Simulation summary

r2SCAN predicts that La2PdPt [P21/m, No. 11] has a per-atom electron population of the occupied Pt(5d) states of 8.9 and an EF-referenced center of mass of the occupied Pt 5d partial DOS of -3.50 eV.